1. tetragonal Sr<sub>2</sub>AcAlO<sub>5</sub> (#140): r²SCAN volume of the unit cell 518.8 Å³, number of formula units Z 4
2. tetragonal BeZn<sub>2</sub>CdSe<sub>4</sub> (#111): PBEsol unit cell volume (8 atoms) 177.4 Å³
3. monoclinic Sc<sub>2</sub>Nb<sub>3</sub>Si<sub>4</sub> (#14): PBE unit cell volume (Z = 2) 304.2 Å³
4. galaxite (MnAl<sub>2</sub>O<sub>4</sub>): r²SCAN cell volume (56 atoms) 549.9 Å³
5. Cd₂AlCl₅ (No. 1): r2SCAN+rVV10 volume of the unit cell 211.2 Å³, number of atoms in the cell 8
6. cubic HfZrPtCo (#216): r²SCAN unit cell volume 280.4 Å³, number of atoms in the cell 16
7. tetragonal BaNbMnP<sub>2</sub> (#119): PBEsol unit cell volume (10 atoms) 201.4 Å³
8. monoclinic Co<sub>3</sub>In<sub>2</sub>P<sub>4</sub> (#11): r2SCAN+rVV10 unit cell volume (Z = 8) 1094 Å³
9. orthorhombic HfO<sub>2</sub> (#60): PBEsol cell volume 145.8 Å³, number of formula units Z 4
10. rhombohedral Sc<sub>6</sub>YGaO<sub>12</sub> (#148): HSE06 volume of the unit cell (hexagonal axes) 718.4 Å³, number of formula units Z 3, volume per atom 11.97 Å³
11. tetragonal SrZrO3 (I4/mcm): PBEsol unit cell volume 273.3 Å³, number of atoms in the cell 20
12. hexagonal Zn<sub>2</sub>SSe (#186): PBEsol cell volume V 166.1 Å³, number of atoms in the cell 8